Calculated properties

BaCa2Te3 in P-3m1 was studied in HSE06+SOC, where its Seebeck coefficient Sa of the undoped material at 900 K equals -279 uV/K and its c-axis Seebeck coefficient αc (undoped, T = 900 K) equals -239 uV/K.